| crystal | symmetry | case | theory | remark | result |
|---|---|---|---|---|---|
| Cu2Sb | P4/nmm | (100) surface, ending in Cu2Sb over Cu2Sb | r²SCAN | - | surface formation energy 0.87 J/m2 |
| Cu3Au(111) on ZnF2(100) (rutile structure) | - | - | r2SCAN+rVV10 | this method failed a lab check: a work of adhesion's change between two substrates | interfacial work of separation 0.64 J/m2; min(W_sep, 2γ_metal) 0.64 J/m2; contact angle θ 128 deg |
| MnCu4Al | Cmmm | - | r²SCAN | - | partial DOS of Mn 3d states at EF per eV and Mn atom 0.31; partial DOS of Cu 3d states at EF per eV and Cu atom 0.073; partial DOS of Al 3p states at EF per eV and Al atom 0.35 |
| ordered Cu3Ta0.5Nb0.5Se4 | F-43m | Mg_Cu defect | r2SCAN with HSE06 band edges | further charges may be stable | donor level (+1/0) above Ev 1.42 eV; donor level (+1/0) below Ec 0.88 eV |
| Sr3Ge2As4 | C2/c | - | r2SCAN+rVV10 | - | theoretical energy band gap 0.90 eV |
| Mg4Bi | I4/m | - | r²SCAN | - | average interband contribution to Im(ε) in the 800–2500 nm range 59 |
| lanthanum monotelluride | P63/mmc | - | r2SCAN+rVV10 | - | imaginary dielectric function ε2 (interband only) at 0.5 eV 10; imaginary dielectric function ε2 (interband only) at 0.75 eV 43; imaginary dielectric function ε2 (interband only) at 1 eV 18; imaginary dielectric function ε2 (interband only) at 1.25 eV 15; imaginary dielectric function ε2 (interband only) at 1.5 eV 13; imaginary dielectric function ε2 (interband only) at 2 eV 4.0 |
| VMoRhIr | Pmmm | - | r²SCAN | - | Re(ε) at 633 nm 4.4; imaginary part of the dielectric function at 633 nm 44 |
| SrScAs | P4/nmm | neutral Va_As defect, 48-site supercell | HISS | - | N(E) within ~0.4 eV of EF 0.520 states/eV per atom |
| (10-11)-oriented Y2AuAl6Si4 surface | R-3m | terminated by Y over Al | r²SCAN | - | isotropic surface stress f (tensile positive) 0.5 N/m |
| K4Ce3PmS8 | R-3m | - | r2SCAN+rVV10 | - | me* 1.30 m_0 |
| TaWNb2Co6Al6 | I4mm | - | WC | doubtful: it includes the strain energy of another functional's geometry | heat of formation -0.19 eV atom⁻¹ |
| 2H-tungsten diselenide | P63/mmc | Va_W defect | HSE06 | another spin is within 0.1 eV | net magnetic moment of the defect with charge 0 0 μB; net magnetic moment of the defect with charge -1 3 μB; net magnetic moment of the defect with charge -2 2 μB; net magnetic moment of the defect with charge -3 1 μB |
| SrMgRh2Ge2 | P4mm | - | r²SCAN | - | average interband contribution to Im(ε) in the 800–2500 nm range 20 |
| Zr4PdAg | P4/mmm | - | r2SCAN+SOC | doubtful: it includes the strain energy of another functional's geometry | heat of formation -0.31 eV atom⁻¹ |
| CaMnGe | P4/nmm | - | r²SCAN | - | me* 0.60 m_0 |